| Compound | Space group | System | Theory | Remark | Result |
|---|---|---|---|---|---|
| FrAu3S2 | P-3m1 | - | PBEsol | - | hole effective mass (harmonic mean over directions) 0.464 m0; Voigt–Reuss–Hill shear modulus 5.40 GPa; E_Hill 14.08 GPa; elastic modulus C11 24.84 GPa; elastic modulus C12 11.28 GPa |
| Ag3TaSSe3 | R3m | - | HLE17 | - | hole effective mass (harmonic mean over directions) 0.933 m0 |
| LiTlS | No. 129 | - | vdW-DF2 | - | hole effective mass (harmonic mean over directions) 0.721 m0; Voigt–Reuss–Hill shear modulus 7.31 GPa; E_Hill 19.48 GPa; elastic modulus C11 52.62 GPa; elastic modulus C12 6.45 GPa |
| PbHfS3 | No. 221 | - | HSE06 | doubtful | hole effective mass (harmonic mean over directions) 0.697 m0 |
| K3Sr3P2Sb | No. 189 | - | r2SCAN | doubtful | hole effective mass (harmonic mean over directions) 0.978 m0 |
| KNaAsH | P3m1 | - | PBEsol | - | hole effective mass (harmonic mean over directions) 0.866 m0; Voigt–Reuss–Hill shear modulus 8.73 GPa; E_Hill 22.39 GPa; elastic modulus C11 42.73 GPa; elastic modulus C12 16.70 GPa |
| ordered In0.5Al0.5Se | No. 9 | - | mBEEF | - | hole effective mass (harmonic mean over directions) 0.653 m0 |
| Li2ScInS4 | P2221 | - | optPBE-vdW | doubtful | hole effective mass (harmonic mean over directions) 1.493 m0 |
| Ag2ZnSiSe2S2 | No. 5 | - | LDA | - | hole effective mass (harmonic mean over directions) 0.805 m0; energy relative to the composition-weighted average of Ag2ZnSiSe4 and Ag2ZnSiS4 in their I-4 forms 5.429 meV atom⁻¹ |
| Zr2PtS3Se3 | No. 156 | - | rVV10 | doubtful: the gap is so narrow that the bands may be inverted | hole effective mass (harmonic mean over directions) 0.657 m0 |
| Al3TeSe2 | No. 12 | - | r2SCAN+D3(BJ) | - | hole effective mass (harmonic mean over directions) 1.403 m0 |
| HfZrPdS6 | No. 1 | +2% (010) biaxial strain, out-of-plane dimension fixed | WC | - | hole effective mass (harmonic mean over directions) 0.791 m0 |
| ordered Sn0.25Ge0.75S2 | No. 12 | - | optB88-vdW | - | hole effective mass (harmonic mean over directions) 0.725 m0 |
| SnBeSeTe | No. 186 | - | BEEF-vdW | - | hole effective mass (harmonic mean over directions) 0.376 m0; Voigt–Reuss–Hill shear modulus 10.38 GPa; E_Hill 25.78 GPa; elastic modulus C11 79.52 GPa; elastic modulus C12 18.59 GPa |
| P2TeO8 | No. 12 | - | rVV10 | doubtful: it relaxed to a cell whose proportions differ from the given one's by over 8% | hole effective mass (harmonic mean over directions) 4.387 m0 |
| Rb2AuCl | P4/mmm | - | BEEF-vdW | - | hole effective mass (harmonic mean over directions) 0.510 m0; Voigt–Reuss–Hill shear modulus 7.59 GPa; E_Hill 19.15 GPa; elastic modulus C11 28.36 GPa; elastic modulus C12 5.24 GPa |
| CH8N4O4S | No. 2 | - | r2SCAN+D3(BJ) | doubtful | hole effective mass (harmonic mean over directions) 4.814 m0 |
| PbZn2O3 | Immm | at 10 GPa | PBEsol | - | hole effective mass (harmonic mean over directions) 0.769 m0 |
| CdSbSe2I | No. 12 | - | r2SCAN | - | hole effective mass (harmonic mean over directions) 0.850 m0 |
| Sr2Li2STeF2 | No. 99 | - | GLLB-SC | - | hole effective mass (harmonic mean over directions) 0.733 m0 |
| WMo2STe3Se2 | No. 8 | - | BEEF-vdW | - | hole effective mass (harmonic mean over directions) 1.535 m0; energy relative to the composition-weighted average of WMo2SSe5 and WMo2STe5 in their Cm forms 5.046 meV atom⁻¹ |
| C6H2B2Cl2Se4 | No. 2 | under an applied pressure of 2 GPa | rVV10 | doubtful | hole effective mass (harmonic mean over directions) 1.740 m0 |
| C4Br2F6Te | No. 15 | under an applied pressure of 4.5 GPa | r2SCAN+rVV10 | - | hole effective mass (harmonic mean over directions) 1.505 m0 |
| Cd6S2TeSe3 | Cm | - | r2SCAN | - | hole effective mass (harmonic mean over directions) 0.286 m0; Voigt–Reuss–Hill shear modulus 15.50 GPa; E_Hill 42.26 GPa; highest phonon frequency at q = 0 for the cell used in the calculation 269.2 1/cm; energy relative to the composition-weighted average of Cd3STe2 and Cd3SSe2 in their P3m1 forms 5.750 meV atom⁻¹; Poisson's ratio (Hill) 0.363 |